formula	space group	method	remark	result
ThSiS	#139	DFT-r2SCAN	-	total spin moment 0.00 μB per formula unit
LaAcAl2O6	#225	DFT-r2SCAN	-	net moment per formula unit 0.00 μB
ZrAuGa	#216	DFT-r2SCAN	-	net magnetic moment per formula unit 0.00 μB
In2FeF4	#139	r2SCAN+rVV10	other calculations of this phase find no net moment	net magnetic moment per formula unit 4.02 μB
Cs4CuNiS4	I222	DFT-r2SCAN	-	total spin moment per formula unit 0.00 μB
Y2SnSe4	#36	r2SCAN+rVV10	-	total spin moment 0.00 μB per formula unit
ZrTiGe	#129	DFT-r2SCAN	-	magnetic moment 0.00 μB/formula unit
CsCr(SO4)2	P-3	r2SCAN+U	-	total spin moment 3.0 μB/formula unit
Ba2Ge3O8	#12	DFT-r2SCAN	-	net moment per formula unit 0.00 μB
Li2PbO2	#11	DFT-r2SCAN	-	total magnetic moment per formula unit 0.00 μB
SnReS4	#12	HISS	another spin order may be lower	net moment 2.99 μB/formula unit
Fe3Te3O14	P1	r2SCAN+U	the magnetic order is undecided	total magnetic moment 4.0 μB/formula unit
K3Ba2Bi3	#108	r2SCAN+rVV10	-	magnetic moment 0.00 μB/formula unit
Li2CuO2	#71	DFT (LDA)	other calculations of this phase find no net moment	net magnetic moment 0.90 μB per formula unit
LaMn2GeSi	#107	DFT-HSE06	other calculations of this phase find no net moment	total magnetic moment 8.29 μB/formula unit
FeCo3N	#166	DFT-PBEsol	another spin order may be lower	total spin moment 7.30 μB per formula unit